First-principles data

Formula & Space group & System & Functional & Remark & Result \\
\hline
Ni3P-type Ta$_{3}$Ge & - & - & r2SCAN & - & shear modulus 77 GPa; Young's modulus 207 GPa \\
GaSb(100) (F$\bar{4}$3m)/P(010) (Cmce) heterojunction & - & - & r2SCAN+rVV10 with HSE06 band edges & - & valence offset (film less substrate) 0.27 eV; conduction offset (film less substrate) 0.50 eV \\
Lu$_{3}$B$_{5}$O$_{12}$ & #53 & substitutional Be on the B site (BeB), Wyck. 8i, x/a = 0.2, y/b = 0.47, z/c = 0.85 & HSE06 & further charges may be stable & transition level above valence band (0/-1) 0.79 eV; transition level below conduction band (0/-1) 6.38 eV \\
YMgGa & #189 & neutral Mg vacancy (VMg), under magnesium-rich conditions & r2SCAN & - & unrelaxed formation energy 1.79 eV \\
KCuGaBO4 & I-4 & - & PBEsol & - & energy of formation -1.64 eV/atom \\
zirconium disulphide & #166 & - & HSE06+SOC & - & undoped Seebeck coefficient (900 K) -147 μV/K \\
C4H12Cu3Mo2N2O10 & P-1 & - & HSE06 & - & sizes of the largest moments within atomic spheres (Cu) 0.75 μB \\
ErAsSe & #62 & at a temperature of 600 K & r2SCAN & - & cubic forces at classical thermal displacements percent of harmonic 24; four phonon percent of heat carrying phonons scattering 15; tunnelling percent of conductivity 5 \\
Ba$_{6}$IrPd$_{2}$Au & #146 & - & r2SCAN & - & plasma frequency 2.03 eV; rms Fermi velocity 3.37 ×10⁵ m/s; resistivity times mean free path 43.5 ×10⁻¹⁶ Ω m²; lowest plasma frequency 1.85 eV; highest plasma frequency 2.36 eV; resistivity times mean free path along best axis 33.6 ×10⁻¹⁶ Ω m² \\
KEuMnH$_{6}$ & #216 & - & r2SCAN & - & field gradient Vzz (H) 0.74 ×10²¹ V/m²; field gradient's asymmetry (H) 0.19; quadrupole coupling size (H) 0.051 MHz; highest NQR line (H) 0.041 MHz \\
(SCl$_{3}$)(AsF$_{6}$) & #19 & - & r2SCAN+rVV10 & - & mean electron mass 23.00 m_e \\
ScMn$_{2}$Ga$_{5}$ & #139 & (001) slab, 2 Ga termination above Mn and, on the other side, ScGa termination above 2 Ga & r2SCAN & - & mean surface energy 1.29 J/m²; mean tensile surface stress averaged over directions 1.1 N/m \\
Cs$_{2}$SnSb$_{2}$ & #72 & - & r2SCAN+rVV10 & - & hole mass (along c) 0.61 m_e; hole mass (along b) 1.1 m_e; hole mass (along a) 1.4 m_e \\
Hf$_{3}$Zr$_{3}$N$_{2}$ & #148 & superlattice with 2/2 periodicity & WC & - & density of states within about 0.4 eV of the Fermi level 0.734 states/eV per atom \\
Rb2ThI5Cl & I4mm & - & r2SCAN+rVV10 & - & band centre from the valence band top (filled shells, I 5p) -1.35 eV; electrons per atom (filled shells, Cl 3p) 5.4; band centre from the valence band top (filled shells, Cl 3p) -2.66 eV \\
SnS/PbBi$_{2}$Te$_{4}$ van der Waals heterostructure & - & - & r2SCAN+rVV10 & unreliable, as it has next to no gap & binding energy 17.83 meV/Å²; spacing 3.376 Å \\